DFT results

SrAl2Si2O8 [P-3c1] by r²SCAN -> conduction-band effective mass 0.48 m₀
Zn2AuInS4 [I-42m] by r²SCAN -> conduction-band effective mass 0.15 m₀
LiAg2PS4 [I-4] by r²SCAN -> conduction-band effective mass 0.36 m₀
BaSrTa2O7 [Immm] by r²SCAN -> conduction-band effective mass 0.50 m₀
RbMgAuS2 [Cmme] by r2SCAN+rVV10 -> conduction-band effective mass 0.44 m₀
AgPuMo2O8 [I-4] by r²SCAN -> conduction-band effective mass 6.80 m₀
Lu3TaO7 [P-1] by r²SCAN -> conduction-band effective mass 2.30 m₀
BaNb2O3(PO4)2 [R-3m] by r²SCAN -> conduction-band effective mass 1.10 m₀
C8H9NO2 [P2_1/c] by r2SCAN+rVV10 -> conduction-band effective mass 8.70 m₀
2H-MoS2 by r2SCAN+rVV10 -> conduction-band effective mass 0.68 m₀; vs lab value: MoS2 (P63/mmc): electron mass 0.85 m_e (approximate, electron-doped surface layer, density of order 1e13 cm-2, ARPES)
MgCdCoAs2O8 [P1], +1.6% biaxial strain in the (001) plane by r²SCAN (remark: doubtful: the result may have an error that comes from the set-up or the analysis) -> conduction-band effective mass 0.46 m₀
Ga2AsS4 [P4/nnc] by r²SCAN -> conduction-band effective mass 3.20 m₀
O1-NiO2, under uniaxial strain of +3% in the [0001] direction by r2SCAN+D3(BJ) -> conduction-band effective mass 0.89 m₀
Cs2RbInAs2 [Ibam] by r2SCAN+rVV10 -> conduction-band effective mass 0.19 m₀
ordered Sc0.5In0.5N [Pmn2_1] by LDA -> conduction-band effective mass 0.35 m₀
BiSb3P4Se4 [P1] by r2SCAN+D3(BJ) -> conduction-band effective mass 0.38 m₀
ordered Na1.5Li0.5Se [P-4m2] by r²SCAN -> conduction-band effective mass 0.28 m₀
ZnP2 [I4_122] by SOGGA -> conduction-band effective mass 0.26 m₀
Sr2GaNbO6 [Fm-3m] by r²SCAN (remark: doubtful) -> conduction-band effective mass 1.29 m₀
Mg6S5Se [C2/m] by vdW-DF2 (remark: doubtful) -> conduction-band effective mass 0.33 m₀
K2ZnPbO4 [P2/m] by PBEsol -> conduction-band effective mass 0.34 m₀
MgMnSe2 [P-4m2] by r2SCAN+rVV10 -> conduction-band effective mass 0.78 m₀
ordered Cd0.8Hg0.2S0.4Se0.6 [Cm] by BLYP+D3 -> conduction-band effective mass 0.05 m₀
Ba6TeSe2S3 [C2/m] by r2SCAN+rVV10 -> conduction-band effective mass 0.43 m₀